DFT results

[GGA-PBEsol] HgNa2I4 (space group I-4): volume of the unit cell (Z = 2) = 585.8 Å³, volume per atom = 41.84 Å³
[GGA-PBEsol] MoMnBa2Se6 (space group I4/m) (remark: not the ground state; doubtful): volume of the unit cell = 491.1 Å³, number of formula units Z = 2
[r²SCAN] PbSnBa4O8 (space group Cmmm): volume of the unit cell = 479.5 Å³, number of atoms in the cell = 28, volume per atom = 17.12 Å³
[r²SCAN+D4] Ta2OTe4Br10 (space group P-1): volume of the unit cell = 543.3 Å³, number of formula units Z = 1
[HSE] PbCsAs (space group R3m): volume of the unit cell (hexagonal axes) = 343.4 Å³, number of atoms in the cell = 9
[LDA] InTaO4 (indium orthotantalate) (space group P-4m2): volume of the unit cell (6 atoms) = 64.79 Å³
[GGA-PBEsol] TiSiNbGe3 (space group C2): volume of the unit cell = 183.4 Å³, number of atoms in the cell = 12
[r²SCAN] inverse Heusler Mn2CoAl (space group F-43m) (remark: doubtful): volume of the unit cell = 207.4 Å³, number of atoms in the cell = 16
[MACE-MPA-0 (machine-learned potential)] Nb2AlLiO6 (space group Pmm2): volume of the unit cell (Z = 1) = 121.6 Å³, volume per atom = 12.16 Å³
[r²SCAN] RuAl2 (space group Fddd): volume of the unit cell = 329.8 Å³, number of atoms in the cell = 24
[GFN1-xTB (tight binding)] GeSi5 (space group P2/c): volume of the unit cell = 268.7 Å³, number of atoms in the cell = 12
[PBE+U] Rb2InFeO4 (space group P21/m): volume of the unit cell = 298.9 Å³, number of atoms in the cell = 16, volume per atom = 18.68 Å³
[r²SCAN+rVV10] Zn2BaO3 (space group I4/mmm): volume of the unit cell (Z = 2) = 160.1 Å³
[PET-OMAD-S (machine-learned potential)] Ir6TiBaSi4 (space group P6/mmm): volume of the unit cell (12 atoms) = 193.8 Å³
[GGA-PBEsol] Sc3Cu3SiSe8 (space group P-4): volume of the unit cell = 357.5 Å³, number of formula units Z = 1
[r²SCAN] CdPb2S3 (space group Imm2): volume of the unit cell = 306.4 Å³, number of atoms in the cell = 12, volume per atom = 25.53 Å³